We ran HSE06 on the (001) surface of Cr2TeO6 (P42/mnm) (18.3 Å film) (remark: doubtful: the cell's symmetry or starting geometry may have kept it from a lower structure) and found that its minimum interatomic distance is 1.578 angstrom. When CdGeO3 (C2/c) is calculated with r2SCAN, the minimum interatomic distance is 1.716 angstrom. We ran HSE06 on Al2NP (Cm) and found that its minimum interatomic distance is 1.896 angstrom.